Calculated properties

r2SCAN+rVV10 run on cadmium antimonide (CdSb₂) (I4₁22, No. 98), (100) face, Sb termination above 2 Cd, from the bulk band edges finished: surface ionization potential = 5.11 eV
r2SCAN+rVV10 run on C12H6CdF2N2O4 (C2/c) finished: maximum phonon wavenumber = 3248 cm⁻¹
r2SCAN+SOC run on Ti2CrIr2AgAl2 (P-4m2) finished: μ_orb of Ag (spins ∥ a) = 0.004 μB
r²SCAN run on Sr2Ni2Ir (Immm), 193Ir Mössbauer spectrum finished: isomer shift at Ir nuclei with respect to a metallic Ir absorber = 1.83 mm/s
r2SCAN+SOC run on ordered Hg₀.₂₅Cd₀.₇₅O (Pmn2₁, No. 31), conduction-band electrons (remark: The undoped crystal's own electrons and holes change the coefficient by 10 μV/K or more up to 10¹⁹ per cm³ at 300 K, up to 10¹⁹ at 600 K and up to 10¹⁹ at 900 K, and the second set's often at heavier doping and lower temperature too. Those values hang on the gap, and on giving electrons and holes the same relaxation time. r2SCAN usually makes a gap too narrow. HSE06 gives these bands a gap of 0.56 eV) finished: Seebeck coefficient α for a doping density of 1e+18/cm³ at 600 K = -70 μV K⁻¹, Seebeck coefficient α for a doping density of 1e+19/cm³ at 600 K = -78 μV K⁻¹, Seebeck coefficient α for a doping density of 1e+20/cm³ at 600 K = -59 μV K⁻¹
r²SCAN run on 6H-zinc monosulfide finished: calculated E_gap = 2.73 eV; vs lab value: band gap 3.84 eV (6H)
r2SCAN+U run on AgFe(SeO4)2 (C2/m) finished: E_hull = 0.0 meV/atom, mass per unit volume = 4.53 g cm⁻³
HSE run on intermetallic ScPtPd₂ (P4/mmm, No. 123), at 15 GPa finished: density of states within about 0.2 eV of the Fermi energy = 0.432 states/eV per atom, average band velocity magnitude at EF = 5.517 10⁵ m/s
r²SCAN run on iron telluride (Fe₃Te₄) (I-42m, No. 121), (001) face finished: E_surf = 0.10 J/m²
LDA run on GaCl3 (P-1), at 3 GPa (remark: doubtful; without LO-TO splitting) finished: maximum zone-center phonon frequency (no LO-TO splitting) = 441 cm⁻¹
r2SCAN+rVV10 run on ordered KI₀.₅Br₀.₁₂₅Cl₀.₃₇₅ (R-3m, No. 166) finished: electric field gradient Vzz at Br = -2.79 ×10²¹ V/m², EFG asymmetry parameter η at the Br site = 0.00, unsigned quadrupole coupling constant (QCC) of Br = 20.8 MHz, highest nuclear quadrupole resonance frequency of bromine = 10.4 MHz, electric field gradient Vzz at Cl = -1.08 ×10²¹ V/m², EFG asymmetry parameter η at the Cl site = 0.36
r2SCAN+rVV10 run on gamma-lithium metaborate finished: net magnetization = 0.00 μ_B/atom